Simulation summary

Formula	Symmetry	Case	Theory	Result
Ti8C5	R-3m	at 300 K	DFT (r2SCAN)	cubic forces at classical thermal displacements percent of harmonic 12; four phonon percent of heat carrying phonons scattering 1; tunnelling percent of conductivity 0.00
Ag3TaS4	P-43m, #215	at 300 K	r2SCAN+rVV10	cubic forces at classical thermal displacements percent of harmonic 19; four phonon percent of heat carrying phonons scattering 36; tunnelling percent of conductivity 6
CrSbSe	P213, #198	at 600 K	DFT (r2SCAN)	cubic forces at classical thermal displacements percent of harmonic 24; four phonon percent of heat carrying phonons scattering 8; tunnelling percent of conductivity 2
Mo2O5	Pmmn	at 600 K	r2SCAN+U+rVV10	cubic forces at classical thermal displacements percent of harmonic 21; four phonon percent of heat carrying phonons scattering 15; tunnelling percent of conductivity 7
Cd2SnAs4	Pnma, #62	at 600 K	r2SCAN+rVV10	cubic forces at classical thermal displacements percent of harmonic 27; four phonon percent of heat carrying phonons scattering 24; tunnelling percent of conductivity 13
SrB2O4	P21/c, #14	at 300 K	DFT (r2SCAN)	cubic forces at classical thermal displacements percent of harmonic 10; four phonon percent of heat carrying phonons scattering 5; tunnelling percent of conductivity 5
Cr3Pt	Pm-3n, #223	at 600 K	DFT (r2SCAN)	cubic forces at classical thermal displacements percent of harmonic 20; four phonon percent of heat carrying phonons scattering 10; tunnelling percent of conductivity 5
calcite CaCO3	-	at 300 K	DFT (r2SCAN)	cubic forces at classical thermal displacements percent of harmonic 13
AgPtO2	P2/m, #10	at 300 K	DFT (r2SCAN)	cubic forces at classical thermal displacements percent of harmonic 14; four phonon percent of heat carrying phonons scattering 19; tunnelling percent of conductivity 1
LiCrCl4	Imma, #74	at 300 K	r2SCAN+U	cubic forces at classical thermal displacements percent of harmonic 19; four phonon percent of heat carrying phonons scattering 11; tunnelling percent of conductivity 9
VO(AsO4)	P21/c, #14	at 600 K	r2SCAN+rVV10	cubic forces at classical thermal displacements percent of harmonic 21; four phonon percent of heat carrying phonons scattering 17; tunnelling percent of conductivity 18
MgScCrS4	Imma, #74	at 300 K	DFT (r2SCAN)	cubic forces at classical thermal displacements percent of harmonic 18; four phonon percent of heat carrying phonons scattering 5; tunnelling percent of conductivity 2
ordered Mg0.25Zn0.75CO3	R-3, #148	at 600 K	DFT (r2SCAN)	cubic forces at classical thermal displacements percent of harmonic 17; four phonon percent of heat carrying phonons scattering 16; tunnelling percent of conductivity 27
AgAlGeSe4	I-4	at 600 K	r2SCAN+rVV10	cubic forces at classical thermal displacements percent of harmonic 27; four phonon percent of heat carrying phonons scattering 23; tunnelling percent of conductivity 11
KBiSe2	R-3m	at 300 K	r2SCAN+rVV10	cubic forces at classical thermal displacements percent of harmonic 23; four phonon percent of heat carrying phonons scattering 10; tunnelling percent of conductivity 12
Eu2H3Br	P-3m1, #164	at 300 K	DFT (r2SCAN)	cubic forces at classical thermal displacements percent of harmonic 19; four phonon percent of heat carrying phonons scattering 25; tunnelling percent of conductivity 5
MgMnF6	R-3	at 600 K	r2SCAN+U	cubic forces at classical thermal displacements percent of harmonic 23; four phonon percent of heat carrying phonons scattering 24; tunnelling percent of conductivity 14
BiSe2	C2/m, #12	at 300 K	r2SCAN+rVV10	cubic forces at classical thermal displacements percent of harmonic 20; four phonon percent of heat carrying phonons scattering 10; tunnelling percent of conductivity 11
GaSiTe3	P-31m, #162	at 300 K	r2SCAN+rVV10	cubic forces at classical thermal displacements percent of harmonic 19; four phonon percent of heat carrying phonons scattering 7; tunnelling percent of conductivity 11
ordered Sr0.8Ca0.2S	I4/mmm, #139	at 600 K	r2SCAN+rVV10	cubic forces at classical thermal displacements percent of harmonic 24; four phonon percent of heat carrying phonons scattering 14; tunnelling percent of conductivity 6
SrPdWO6	P312, #149	at 300 K	DFT (r2SCAN)	cubic forces at classical thermal displacements percent of harmonic 16; four phonon percent of heat carrying phonons scattering 5; tunnelling percent of conductivity 4
CsAlF4	P-62m	at 300 K	DFT (r2SCAN)	cubic forces at classical thermal displacements percent of harmonic 17; four phonon percent of heat carrying phonons scattering 12; tunnelling percent of conductivity 14
L12 MnNi3	Pm-3m	at 300 K	DFT (r2SCAN)	cubic forces at classical thermal displacements percent of harmonic 14; four phonon percent of heat carrying phonons scattering 12; tunnelling percent of conductivity 1
Hf2ZrPd4Sb4	I-42m, #121	at 300 K	DFT (r2SCAN)	cubic forces at classical thermal displacements percent of harmonic 16; four phonon percent of heat carrying phonons scattering 3; tunnelling percent of conductivity 1